Calculated properties

Within DFT (r2SCAN), rhombohedral lutetium oxide [R3̄c] is found to have a formation enthalpy of -3.82 eV atom⁻¹. Measurements on Lu2O3 (C-type (bcc), Ia-3) find a formation enthalpy of -1879 kJ/mol (298.15 K).
TlPb2MnCl8 [P2/m] was studied in hybrid DFT (HSE06), where its calculated bandgap energy equals 0.58 eV.
Within PET-MAD-S 1.6 (machine-learned potential), a (110) slab of orthorhombic Pt₄Pd₅Zn [Pmmm] (4.5 Å slab) is found to have an E_surf of 1.62 J m-2.
Y2Fe3Rh [P63/mmc] was studied in DFT (r2SCAN), where its occupation n_4d per Y atom equals 2.3, its yttrium 4d band centre (filled states only, Fermi level at zero) equals -2.07 eV, its occupation n_3d per Fe atom equals 6.7, its iron 3d band centre (filled states only, Fermi level at zero) equals -2.59 eV, its occupation n_4d per Rh atom equals 8.4 and its rhodium 4d band centre (filled states only, Fermi level at zero) equals -2.73 eV.
glassy Se-Ge-As-Te (22 at.% Ge, 14 at.% As and 11 at.% Te, balance Se) was studied in r2SCAN+rVV10 (remark: a learned potential made the glass; its conductivities tend to be high), where its 300 K min. thermal conductivity (Cahill-Pohl) equals 0.26 W/m-K, its κ_min (Cahill-Pohl, high-T limit) equals 0.26 W/m-K, its longitudinal sound velocity v_l equals 2.19 km/s and its transverse sound velocity equals 1.21 km/s.
monoclinic Zn₃PCl₂I [Pm] was studied in MACE-MPA-0+D3(BJ) (machine-learned potential), where its bulk modulus K equals 32 GPa.
tetragonal Sc₄HfN₄ [I4/m] was studied in DFT (r2SCAN), where its electric field gradient V_zz at Sc equals 1.13 ×10²¹ V/m², its EFG asymmetry parameter η at the Sc site equals 0.76, its Sc quadrupolar coupling magnitude equals 5.99 MHz, its highest Sc NQR frequency equals 1.20 MHz, its electric field gradient V_zz at Hf equals 48.8 ×10²¹ V/m² and its EFG asymmetry parameter η at the Hf site equals 0.00.
a bilayer with GaGeTe on top of WSi₂N₄ was studied in HSE06 with r2SCAN's spin-orbit shift, where its calculated band gap E_g of WSi₂N₄ equals 2.730 eV and its calculated band gap E_g of GaGeTe equals 1.585 eV.